Simulation summary

Bi1 Se3 Sr1 (C2/m)
functional: PET-OMat-S (machine-learned potential)
unit cell volume (20 atoms): 698.0 Å³

Li1 Na1 Nb1 O2 (Cm)
functional: DFT-PBE
unit cell volume: 129.4 Å³
number of atoms in the cell: 10

Ag1 Ru3 Y4 (P4/mmm)
functional: DFT-r2SCAN
unit cell volume (8 atoms): 165.0 Å³

Ti3VSe3Te5 (P3m1)
functional: r²SCAN+rVV10
unit cell volume: 307.2 Å³
number of atoms in the cell: 12

B7 C1 La1 (P-6m2)
functional: DFT-r2SCAN
cell volume V (Z = 1): 132.3 Å³

Sb1 Se2 (C2/c)
functional: DFT-PBEsol
volume of the unit cell (Z = 8): 660.9 Å³

(NH4)2W3(S2)6S (P31m)
functional: HSE06+D3
unit cell volume: 490.6 Å³
number of formula units Z: 1

Al1 Co2 Mo1 (P4/mmm)
functional: DFT-r2SCAN
remark: doubtful: it relaxed to a cell whose proportions differ from the given one's by over 8%
volume of the unit cell (4 atoms): 50.68 Å³
volume per atom: 12.67 Å³

Hf8 Pt1 (I4/mmm)
functional: SevenNet-0 (machine-learned potential)
volume of the conventional unit cell (18 atoms): 377.9 Å³

Nb4 Ta1 (C2/m)
functional: DFT-r2SCAN
unit-cell volume: 180.2 Å³
number of atoms in the cell: 10
volume per atom: 18.02 Å³

L10 VPt
functional: DFT-PBEsol
conventional cell volume: 27.68 Å³
number of formula units Z: 1

Al1 In1 Sb2 (I-42d)
functional: r²SCAN+rVV10
volume of the unit cell (16 atoms): 507.2 Å³
volume per atom: 31.70 Å³

As2 In4 P1 Sb1 (Pmm2)
functional: DFT-PBE
unit cell volume: 245.4 Å³
number of formula units Z: 1
volume per atom: 30.67 Å³

wurtzite ZnSe (P63mc)
functional: DFT (LDA)
volume of the unit cell: 85.78 Å³
number of formula units Z: 2

Cl1 Lu1 S1 (Pmmn)
functional: DFT-r2SCAN
unit cell volume: 158.3 Å³
number of formula units Z: 2

Al1 As2 Ga10 In1 P10 (P1)
functional: GFN1-xTB (tight binding)
volume of the conventional unit cell: 569.5 Å³
number of atoms in the cell: 24

Al1 Ga1 In1 Sb3 (Imm2)
functional: DFT (LDA)
cell volume: 362.8 Å³
number of formula units Z: 2
volume per atom: 30.23 Å³

behierite (BTaO4)
functional: DFT-PBEsol
volume of the unit cell: 212.2 Å³
number of atoms in the cell: 24
volume per atom: 8.843 Å³

Rb2AuCl (Cmcm)
functional: PET-OMAD-S (machine-learned potential)
cell volume V (Z = 4): 568.2 Å³

Al1 As2 Ga1 In3 P3 (Cm)
functional: DFT-PBEsol
unit cell volume: 494.4 Å³
number of atoms in the cell: 20
volume per atom: 24.72 Å³

InGa2Sb2As (Imm2)
functional: PET-MAD-S 1.6 (machine-learned potential)
unit cell volume (12 atoms): 344.7 Å³

Fe2Co3Ni2 (R3m)
functional: SevenNet-0 (machine-learned potential)
unit cell volume (hexagonal axes): 216.0 Å³
number of formula units Z: 3
volume per atom: 10.29 Å³

LuRh3H (Pm-3m)
functional: DFT-r2SCAN
cell volume (5 atoms): 64.70 Å³

guanajuatite (bismuth selenide)
functional: DFT-PBEsol
unit cell volume: 548.9 Å³
number of formula units Z: 4
volume per atom: 27.45 Å³

K2CdCl4 (Pbam)
functional: r²SCAN+rVV10
cell volume: 386.1 Å³
number of formula units Z: 2

sudburyite (PdSb) (P63/mmc)
functional: DFT-PBEsol
unit cell volume: 80.56 Å³
number of formula units Z: 2
volume per atom: 20.14 Å³

As2 Co1 La1 Ni1 (I-4m2)
functional: MACE-MPA-0 (machine-learned potential)
cell volume V (Z = 2): 173.0 Å³

calcium bismuthide (Ca3Bi2) (P-3m1)
functional: DFT-PBEsol
volume of the conventional unit cell: 168.9 Å³
number of formula units Z: 1

Hf1 O4 Sn1 (Cmmm)
functional: DFT-r2SCAN
unit cell volume: 147.2 Å³
number of formula units Z: 2

Cl3 Sn1 (R-3)
functional: DFT (LDA)
conventional cell volume (hexagonal axes, Z = 6): 728.7 Å³
volume per atom: 30.36 Å³

CaCdF4 (R-3m)
functional: DFT-PBEsol
unit cell volume (hexagonal axes): 238.3 Å³
number of formula units Z: 3

H1 Li1 Rh1 (P4/mmm)
functional: vdW-DF-cx
unit cell volume: 29.16 Å³
number of formula units Z: 1